Simulation summary

LiBaN [P42/mmc] by r2SCAN => unit cell volume (Z = 2) 123.5 Å³
TiV2Cr2 [Cmcm] by r2SCAN => conventional cell volume (20 atoms) 275.4 Å³
Cs2ZnCl2Br2 [I4/mmm] by PET-OMAD-S (machine-learned potential) => unit cell volume 447.1 Å³, number of formula units Z 2
tetragonal BaSr3Ti4O12 [P4/mmm, tetragonal] by r2SCAN+rVV10 => unit-cell volume 240.8 Å³, number of formula units Z 1